Calculations on ScAlN₂ [#129] ((001) plane strained biaxially by +2.4%) with DFT-PBEsol yield a compression modulus of 192 GPa.

Calculations on CuGeP2 [I-42d] with PET-OMAD-S (machine-learned potential) yield a compression modulus of 91 GPa.

With MACE-MPA-0 (machine-learned potential), we obtain for Nb2Cd3Bi4 [P-43m] a compression modulus of 47 GPa.

With PBE+D3(BJ), we obtain for orthorhombic silicon disulfide ((100) plane strained biaxially by -1.2%) a compression modulus of 18 GPa.

With DFT-PBEsol, we obtain for HfZrN₂ [#187] a compression modulus of 272 GPa.

With DFT (r2SCAN), we obtain for TiVB₄ [#166] a compression modulus of 267 GPa.

Calculations on LaRhBi [F-43m] with DFT (r2SCAN) yield a compression modulus of 86 GPa.

With PET-MAD-S 1.6+D3(BJ) (machine-learned potential), we obtain for Zn3STe2 [I-4m2] a compression modulus of 57 GPa.

With DFT-PBEsol, we obtain for CuIr [#187] a compression modulus of 267 GPa.

With DFT-PBEsol, we obtain for TiSiC₂ [#156] (+1% axial strain in the [1-100] direction) a compression modulus of 175 GPa.

With r2SCAN+U, we obtain for Ba₂Ge₂VO₇Cl [#100] a compression modulus of 86 GPa.

With r2SCAN+rVV10, we obtain for AlB₃O₆ (aluminum metaborate) [#162] a compression modulus of 119 GPa.